DFT results

LDA run on Sn3GeO6 [R3] finished: mixing energy relative to Sn2O3 and Ge2O3 in the R-3 structure = 54.74 meV/atom